Cu2SnGeAs4 (I-4) by PBEsol → volume of the conventional unit cell 355.5 Å³, number of atoms in the cell 16
Ca2Zn3Al5 (P-4m2) by r2SCAN → volume of the conventional unit cell (Z = 1) 196.4 Å³
LiLu2RuO6 (P21/c) by HSE06 → volume of the conventional unit cell 219.0 Å³, number of formula units Z 2
Nb8Ga (I4/mmm) by r2SCAN → volume of the conventional unit cell (18 atoms) 318.6 Å³
La4AuAl (P4/mmm) by PET-OMat-S (machine-learned potential) (remark: doubtful: it relaxed to a cell whose proportions differ from the given one's by over 8%) → volume of the conventional unit cell (6 atoms) 183.4 Å³
Sn3Pb3Si2 (P3m1) by HSE06 → volume of the conventional unit cell 264.2 Å³, number of atoms in the cell 8, volume per atom 33.02 Å³
magnesium polonide (F-43m) by SOGGA11 → volume of the conventional unit cell 314.8 Å³, number of formula units Z 4
RhPt (P4/mmm) by MACE-MPA-0 (machine-learned potential) → volume of the conventional unit cell 29.70 Å³, number of formula units Z 1
Cs2Ca2H2Cl3F (Cmme) by HSE06 → volume of the conventional unit cell (Z = 4) 1042 Å³
ZrTaCN (P4/mmm) by r2SCAN → volume of the conventional unit cell (Z = 1) 46.64 Å³
Ca2CuIn (P4/mmm) by PET-OMat-S (machine-learned potential) → volume of the conventional unit cell 101.8 Å³, number of formula units Z 1
KNa2In2Bi3 (Cmcm) by r2SCAN+rVV10 → volume of the conventional unit cell 1036 Å³, number of formula units Z 4, volume per atom 32.37 Å³